Simulation summary

Within r2SCAN meta-GGA, HfTaCAs (space group P63mc) is found to have an energy above hull of 0.0 meV/atom, a cohesive energy of 7.13 eV/atom, a states at Fermi level of 0.16 per eV per atom, an unenhanced Sommerfeld coefficient of 1.48 mJ/(mol K²), a density of 12.46 g/cm³ and a formation energy with spin-orbit coupling of -0.926 eV/atom.